DFT results

HSE06 predicts that Cl on O's site in amorphous ZnSnO3 (mean over sites, Fermi level at the valence band's top, against Cl2 molecules and O2 molecules) (remark: this method failed its lab check; a learned potential made the glass; the carrier often lies away from the defect) has a ΔEf (charge state -1) of 5.34 eV.